Calculated properties

formula & space group & theory & result \\
\hline
Sr$_{4}$Pd$_{2}$Zn & Cm & DFT-r2SCAN & mean Bader basin volume (Sr) 25.8 Å³; mean Bader basin volume (Pd) 41.2 Å³; mean Bader basin volume (Zn) 43.2 Å³ \\
C$_{10}$H$_{4}$O$_{4}$Pb & P$\bar{1}$ & r2SCAN+rVV10 & mean Bader basin volume (Pb) 23.6 Å³; mean Bader basin volume (H) 6.0 Å³; mean Bader basin volume (C) 10.4 Å³; mean Bader basin volume (O) 15.8 Å³ \\
Y3SnSe6 & Cmc21 & r2SCAN+rVV10 & mean Bader basin volume (Y) 15.4 Å³; mean Bader basin volume (Sn) 22.8 Å³; mean Bader basin volume (Se) 32.6 Å³ \\
NaCdGaF6 & P-31c & DFT-r2SCAN & mean Bader basin volume (Na) 7.7 Å³; mean Bader basin volume (Cd) 14.7 Å³; mean Bader basin volume (Ga) 6.5 Å³; mean Bader basin volume (F) 14.5 Å³ \\
V$_{3}$Sb$_{4}$ & C2/m & DFT-r2SCAN & mean Bader basin volume (V) 12.6 Å³; mean Bader basin volume (Sb) 27.8 Å³ \\
Hg$_{2}$CdF$_{8}$ & P$\bar{1}$ & r2SCAN+rVV10 & mean Bader basin volume (Hg) 16.0 Å³; mean Bader basin volume (Cd) 13.9 Å³; mean Bader basin volume (F) 14.1 Å³ \\
Ho$_{4}$NiB$_{14}$ & P4/mnc & DFT-r2SCAN & mean Bader basin volume (Ho) 13.8 Å³; mean Bader basin volume (Ni) 10.3 Å³; mean Bader basin volume (B) 9.1 Å³ \\
V$_{2}$Te & P4/nmm & r2SCAN+rVV10 & mean Bader basin volume (V) 13.0 Å³; mean Bader basin volume (Te) 28.9 Å³ \\
La$_{2}$Zn$_{3}$GaAl$_{4}$ & P$\bar{4}$m2 & DFT-r2SCAN & mean Bader basin volume (La) 23.2 Å³; mean Bader basin volume (Zn) 23.5 Å³; mean Bader basin volume (Ga) 24.6 Å³; mean Bader basin volume (Al) 14.5 Å³ \\
MgCl2·10H2O & C2/m & r2SCAN+rVV10 & mean Bader basin volume (Mg) 4.6 Å³; mean Bader basin volume (O) 17.3 Å³; mean Bader basin volume (H) 1.9 Å³; mean Bader basin volume (Cl) 29.8 Å³ \\
CaMg$_{3}$Ag$_{2}$ & P6/mmm & DFT-r2SCAN & mean Bader basin volume (Ca) 16.8 Å³; mean Bader basin volume (Mg) 11.1 Å³; mean Bader basin volume (Ag) 43.5 Å³ \\
Cr$_{3}$Co$_{5}$ & Cmmm & DFT-r2SCAN & mean Bader basin volume (Cr) 10.7 Å³; mean Bader basin volume (Co) 12.2 Å³ \\